When orthorhombic Cs2NaLiTe2 in No. 72 is calculated with r2SCAN+rVV10, the calculated minimum vertical gap between the valence and conduction bands is 2.76 eV and the calculated E_g (with SOC) is 2.42 eV.

When Na2Sn2Se3 in P21/c is calculated with DFT-HSE06, the calculated minimum vertical gap between the valence and conduction bands is 1.94 eV and the calculated E_g (with SOC) is 1.55 eV.

When tetragonal Na2U2O5F2 in No. 139 is calculated with DFT-HSE06, the calculated minimum vertical gap between the valence and conduction bands is 3.88 eV.

When tetragonal Ba3Ge4Se in No. 140 is calculated with DFT-HSE06, the calculated minimum vertical gap between the valence and conduction bands is 0.83 eV and the calculated E_g (with SOC) is 0.84 eV.

We ran HSE06+D3 on CdGaSbTe in R3m and found that its calculated minimum vertical gap between the valence and conduction bands is 0.87 eV, its density is 5.91 g/cm^3 and its formation energy with respect to competing phases is 43 meV/atom.

We ran DFT-HSE06 on tetragonal Ca8As5Br in No. 82 and found that its calculated minimum vertical gap between the valence and conduction bands is 2.12 eV and its calculated E_g (with SOC) is 2.05 eV.

We ran DFT-HSE06 on tetragonal LiZnGaGeP2S2 in No. 113 and found that its calculated minimum vertical gap between the valence and conduction bands is 1.85 eV, its density is 3.55 g/cm^3 and its formation energy with respect to competing phases is 52 meV/atom.

We ran GW (G₀W₀@r2SCAN) on InAl2Sb3 in Cc and found that its calculated minimum vertical gap between the valence and conduction bands is 1.77 eV, its VBM quasiparticle weight Z is 0.77, its renormalisation factor Z at the conduction-band minimum is 0.78, its calculated E_g (with SOC) is 1.56 eV and its calculated smallest direct gap including spin–orbit coupling (SOC) is 1.56 eV.

When trigonal Eu2ZnVO2S2 in No. 156 is calculated with DFT-HSE06, the calculated minimum vertical gap between the valence and conduction bands is 1.12 eV.

We ran r2SCAN+rVV10 on triclinic SnMoSe5 in No. 1 and found that its calculated minimum vertical gap between the valence and conduction bands is 0.25 eV.

When SrCaGe2O6 in Pmn21 is calculated with DFT-HSE06, the calculated minimum vertical gap between the valence and conduction bands is 3.03 eV and the calculated E_g (with SOC) is 3.03 eV.

We ran DFT-HSE06 on orthorhombic AgNi2GaF8 in No. 65 and found that its calculated minimum vertical gap between the valence and conduction bands is 3.71 eV.

Experimentally, Bi2S3 (Pnma) has a smallest direct gap of 1.7 eV (electrodeposited film). When orthorhombic bismuth(III) sulfide (based on the r²SCAN-rVV10 crystal structure) is calculated with evGW0, the calculated minimum vertical gap between the valence and conduction bands is 2.06 eV.

When monoclinic RbSeO2F in No. 11 is calculated with DFT-HSE06, the calculated minimum vertical gap between the valence and conduction bands is 4.97 eV and the calculated E_g (with SOC) is 4.96 eV.

We ran DFT-HSE06 on Sr2CuTaS5 in Cmc21 and found that its calculated minimum vertical gap between the valence and conduction bands is 0.26 eV, its calculated E_g (with SOC) is 0.26 eV and its calculated smallest direct gap including spin–orbit coupling (SOC) is 0.26 eV.

When orthorhombic Sr2CaP2 in No. 72 is calculated with DFT-HSE06, the calculated minimum vertical gap between the valence and conduction bands is 1.96 eV and the calculated E_g (with SOC) is 1.96 eV.

When Cs2PtH4 in P42/mnm is calculated with DFT-r2SCAN, the calculated minimum vertical gap between the valence and conduction bands is 3.65 eV and the calculated E_g (with SOC) is 3.28 eV.

We ran DFT-r2SCAN on triclinic AgSeO4 in No. 2 and found that its calculated minimum vertical gap between the valence and conduction bands is 0.73 eV.

We ran r2SCAN+rVV10 on monoclinic K3TlCe2Se6 in No. 12 and found that its calculated minimum vertical gap between the valence and conduction bands is 0.55 eV and its calculated E_g (with SOC) is 0.48 eV.

When monoclinic Nb4MoO13 in No. 6 is calculated with DFT-r2SCAN, the calculated minimum vertical gap between the valence and conduction bands is 1.21 eV.

When monoclinic Zn2Si2Sb3P in No. 5 is calculated with DFT-HSE06, the calculated minimum vertical gap between the valence and conduction bands is 1.31 eV and the calculated E_g (with SOC) is 1.15 eV.

We ran DFT-HSE06 on triclinic IrP3O9 in No. 2 and found that its calculated minimum vertical gap between the valence and conduction bands is 4.28 eV.

When monoclinic MnHC2O3 in No. 14 is calculated with DFT-HSE06, the calculated minimum vertical gap between the valence and conduction bands is 2.87 eV.

We ran DFT-HSE06 on CsTl2NpBr8 in P2/m and found that its calculated minimum vertical gap between the valence and conduction bands is 0.24 eV.